Ga4PbSb2Te [I-42m] by HSE06+D3 → cell volume 458.4 Å³, number of formula units Z 2